First-principles data

amorphous Si68Ta32 oxide
functional: a learned potential
density ρ: 3.738 g cm⁻³
atomic density: 63.774 atoms/nm³
mean cationic coordination number: 4.370

MnNbO4 [C2/m], (010) surface, ending in MnNbO4 over MnNbO4
functional: r2SCAN+U
surface energy per unit area: 0.87 J/m^2

Fe3Rh4Sn [P4/mmm]
functional: r2SCAN
per-atom electron population of the occupied Sn(5p) states: 2.9
occupied Sn 5p band centre relative to E$_F$: -4.50 eV

Mg$_4$Pt$_2$InGe [No. 187]
functional: r2SCAN
imaginary part of the interband dielectric function at 0.5 eV: 18
imaginary part of the interband dielectric function at 0.75 eV: 19
imaginary part of the interband dielectric function at 1 eV: 29
imaginary part of the interband dielectric function at 1.25 eV: 18
imaginary part of the interband dielectric function at 1.5 eV: 19
imaginary part of the interband dielectric function at 2 eV: 19

CsY(SeO$_3$)$_2$ [No. 205]
functional: r2SCAN
per-atom electron population of the occupied Cs(5p) states: 6.0
Cs 5p-band center vs. VBM (occupied states): -6.88 eV
per-atom electron population of the occupied Y(4d) states: 1.2
Y 4d-band center vs. VBM (occupied states): -3.47 eV
per-atom electron population of the occupied Se(4p) states: 2.1
Se 4p-band center vs. VBM (occupied states): -4.95 eV

CeUCu$_2$As$_2$O$_2$ [No. 99]
functional: r2SCAN
nearest-neighbour U–O distance: 2.29 Å
nearest-neighbour Ce–O distance: 2.39 Å
nearest-neighbour Cu–As distance: 2.45 Å

LiGdOSe [P4/nmm]
functional: r2SCAN
hole effective mass m$_h$* in the (001) plane: 0.59 m_e
hole effective mass along [001]: 1.6 m_e

Hf2Pd2GaSb [I-42d], at 300 K
functional: r2SCAN
phonon frequency below which 50% of the heat is carried: 46 cm⁻¹
phonon frequency below which 90% of the heat is carried: 112 cm⁻¹

Mg$_4$Rh$_3$ [No. 139]
functional: r2SCAN
remark: metallic, and in good metals electrons carry most of the heat
K/μ: 1.75
longitudinal sound velocity v$_L$: 5.13 km s⁻¹
shear-wave speed c$_s$: 2.92 km s⁻¹
average sound speed v$_{avg}$: 3.25 km s⁻¹
characteristic Debye temperature Θ: 386 K
κ$_{ph}$,min: 0.98 W/m·K

La4AlSi [R3m]
functional: r2SCAN
calculated VBM–CBM gap: 0.00 eV

SrAgP(11$\bar{2}$4) surface [No. 194]
functional: r2SCAN
surface energy per unit area: 0.82 J/m^2

Mo$_3$OsBe$_8$ [No. 156]
functional: r2SCAN
E$_{form}$: -0.36 eV per atom

Ba$_2$MgBiSb [No. 36]
functional: r2SCAN+rVV10
average electron effective mass: 0.37 m_e

HfTiSi$_4$C$_6$ [No. 8]
functional: r2SCAN
lowest ω$_{opt}$(Γ) (< 0 if imaginary): 142.3 cm⁻¹

BaCa$_2$LaMnFeNb$_2$O$_{12}$(100) surface [No. 9]
functional: r2SCAN
surface energy per unit area: 0.94 J/m^2

PdGeS$_3$ [No. 12]
functional: r2SCAN+SOC
spin-orbit-induced spin splitting in the valence band: 0.00 meV
valence-band spin-splitting coefficient α: 0.00 eV Å
conduction-electron spin splitting: 0.00 meV
SOC-induced spin-splitting parameter α (conduction band): 0.00 eV Å

NaSrBiSe$_3$ [No. 11]
functional: r2SCAN+rVV10 shifted to the HSE06 gap
index of refraction at 589 nm along a principal axis tilted 34° from a: 3.01
refractive index n for 589 nm light polarised at 34° to the c axis: 3.06
refractive index along the b axis at 589 nm: 3.28

K$_4$AuICl$_2$ [No. 10]
functional: r2SCAN
density ρ: 3.194 g cm⁻³
average nearest-neighbor distance: 3.232 Å
cell length a: 8.021 Å
cell length b: 4.635 Å
unit cell dimension c: 8.161 Å
β (conventional cell): 109.2 deg

AsTeSe [No. 6]
functional: optB86b-vdW
E$_{form}$: 0.04 eV per atom

Ti$_5$Ge$_3$/Si (001) interface
functional: r2SCAN with HSE06 band edges
electron injection barrier: 0.333 eV
hole injection barrier: 0.786 eV

HgCeCsBr6 [P312]
functional: HSE06
calculated VBM–CBM gap: 3.13 eV

L21 Ru$_2$MnGa
functional: revPBE+D3
cell length a: 5.913 Å
experiment: a = 5.992 Å (L21, 298 K)

TiIr$_2$In [No. 123], neutral Ti antisite on the Ir site, 32-atom cell
functional: r2SCAN+D3(BJ)
density of states N(E) averaged over approximately E$_F$ ± 0.4 eV: 0.474 states/eV per atom

Mg$_2$Ni$_3$Zn [No. 194]
functional: r2SCAN
average Bader charge of Mg: 1.57 e
average Bader charge of Ni: -0.95 e
average Bader charge of Zn: -0.31 e